Calculated properties

With r²SCAN+rVV10, we obtain for Tl2AuCl4 [P4/mmm] a unit cell volume (Z = 1) of 210.8 Å³ and a volume per atom of 30.12 Å³.

Calculations on PdSnBi2 [Cmmm] with PBEsol yield a unit cell volume of 213.5 Å³, a number of formula units Z of 2 and a volume per atom of 26.69 Å³.

With optB88-vdW, we obtain for orthorhombic VIr a unit cell volume of 110.5 Å³ and a number of atoms in the cell of 8.

With PBEsol, we obtain for Ti6NiS2 [P-62m] a unit cell volume (9 atoms) of 126.6 Å³.

With r2SCAN, we obtain for CuAuZnGeSe4 [I-4] a unit cell volume (16 atoms) of 370.1 Å³.

Calculations on Cr2Pd4Pt3 [C2/m] with r2SCAN yield a unit cell volume of 266.2 Å³ and a number of atoms in the cell of 18.

With PET-OMat-S (machine-learned potential), we obtain for CrMnSi2 [Pmn2_1] a unit cell volume (8 atoms) of 95.01 Å³ and a volume per atom of 11.88 Å³.

Calculations on KMnBr4 [I4_1/a] with r2SCAN yield a unit cell volume (Z = 4) of 826.8 Å³.

Calculations on MgNiAs [Pnma] with r2SCAN yield a unit cell volume (12 atoms) of 179.4 Å³.

Calculations on Ba4PBiO [I4mm] with PBEsol yield a unit cell volume of 472.3 Å³, a number of atoms in the cell of 14 and a volume per atom of 33.74 Å³.

Calculations on Mg3PtPd2 [P4/mmm] with r2SCAN yield a unit cell volume of 93.51 Å³ and a number of formula units Z of 1.

Calculations on Y2ZnGa3Al4 [P-4m2] with PET-OMAD-S (machine-learned potential) yield a unit cell volume (10 atoms) of 185.6 Å³ and a volume per atom of 18.56 Å³.

With r2SCAN, we obtain for Ba2Y2Pd3Au [Pmm2] a unit cell volume of 219.8 Å³ and a number of formula units Z of 1.

Calculations on Pb2LaPS6 [C2/m] with PBE yield a unit cell volume of 482.8 Å³, a number of atoms in the cell of 20 and a volume per atom of 24.14 Å³.

Calculations on ordered In0.5Al0.5As0.5Sb0.5 [P222_1] with HSE06 yield a unit cell volume of 229.4 Å³ and a number of atoms in the cell of 8.

With vdW-DF2, we obtain for ZrSnS4 [P-4m2] a unit cell volume (24 atoms) of 620.2 Å³ and a volume per atom of 25.84 Å³.

Calculations on Li3Nb6O11 [P-3m1] with r2SCAN yield a unit cell volume of 232.8 Å³ and a number of atoms in the cell of 20.

Calculations on SiO2 (silicon(IV) oxide) [P2_1] with r2SCAN yield a unit cell volume of 178.6 Å³ and a number of atoms in the cell of 12.

Calculations on Ge3Te4 [R3m] with r2SCAN yield a unit cell volume (hexagonal axes, 21 atoms) of 657.1 Å³.

With PBEsol, we obtain for GdLiAl3 [I4mm] a unit cell volume of 189.3 Å³ and a number of atoms in the cell of 10.

With PET-OMAD-S (machine-learned potential), we obtain for ZnSnAsSb [I2_12_12_1] a unit cell volume of 446.5 Å³ and a number of atoms in the cell of 16.

With HSE06, we obtain for TiAuIn2 [P4/mmm] a unit cell volume (Z = 1) of 76.43 Å³.

Calculations on In2S (diindium sulfide) [R-3m] with HSE06 yield a unit cell volume (hexagonal axes, 18 atoms) of 459.5 Å³ and a volume per atom of 25.53 Å³.

With r2SCAN, we obtain for D019 Mn3Ge a unit cell volume of 109.3 Å³ and a number of atoms in the cell of 8.